We ran PET-OMAD-S (machine-learned potential) on intermetallic AuIn$_{2}$ [Fm$\bar{3}$m] and found that its lowest optical phonon at the zone centre (negative if imaginary) is 115.2 cm⁻¹.
We ran r2SCAN+rVV10 on AuSb$_{4}$Te$_{7}$ [P$\bar{3}$m1] and found that its mean Bader basin volume (Au) is 23.0 Å³, its mean Bader basin volume (Sb) is 25.5 Å³ and its mean Bader basin volume (Te) is 35.3 Å³.
When the strontium lead oxide Sr$_{2}$Pb$_{3}$O$_{8}$ [C2/m] is calculated with r2SCAN shifted to the HSE06 gap, the theoretical onset above band gap is 0.38 eV, the onset of direct absorption at 10 per μm is 3.50 eV, the direct absorption at 589 nm is 0.00 per μm and the efficiency of an ideal solar cell 0.5 μm thick by direct absorption is 5.7 %.
We ran r2SCAN on intermetallic MgCo$_{2}$In$_{5}$ [P4$_{2}$/m] and found that its elastic constant (C11) is 150 GPa, its elastic constant (C12) is 42.4 GPa, its elastic constant (C13) is 60.7 GPa, its elastic constant (C33) is 110 GPa, its elastic constant (C44) is 62.7 GPa and its elastic constant (C66) is 50.1 GPa.